DFT results

Calculations on SrSc4Au5 in P4/mmm with r²SCAN yield a C11 of 130 GPa, a C12 of 77.2 GPa, a C13 of 75.1 GPa, a C33 of 149 GPa, a C44 of 37.7 GPa and a C66 of 45.5 GPa.

Calculations on Ta$_{6}$NbMo$_{2}$ in C2/m, #12 with r²SCAN yield a C44 of 50.8 GPa, a C55 of 69.0 GPa, a C66 of 62.0 GPa, a C15 of 6.7 GPa, a C25 of -0.1 GPa and a C35 of -8.8 GPa.

With r²SCAN, we obtain for HfRhGe in Pnma, #62 a C44 of 90.0 GPa, a C55 of 95.8 GPa and a C66 of 105 GPa.

With r²SCAN, we obtain for TiTa4Nb4 in I4/mmm a C11 of 243 GPa, a C12 of 148 GPa, a C13 of 142 GPa, a C33 of 238 GPa, a C44 of 43.2 GPa and a C66 of 35.1 GPa.

Calculations on La$_{4}$BiTe$_{2}$S in P2/m, #10 with r2SCAN+rVV10 yield a C46 of 24.5 GPa.

Calculations on HBO2 in P21/c with r2SCAN+rVV10 yield a C44 of 26.5 GPa, a C55 of 30.6 GPa, a C66 of 64.9 GPa, a C15 of -31.9 GPa, a C25 of -4.7 GPa and a C35 of -11.6 GPa.

With r²SCAN, we obtain for Ca3In3Ga in C2/m a C11 of 78.9 GPa, a C12 of 26.0 GPa, a C13 of 19.4 GPa, a C22 of 52.5 GPa, a C23 of 37.8 GPa and a C33 of 68.2 GPa.

With r²SCAN, we obtain for CrNiP in Pnma, #62 a C11 of 266 GPa, a C12 of 116 GPa, a C13 of 101 GPa, a C22 of 276 GPa, a C23 of 121 GPa and a C33 of 337 GPa.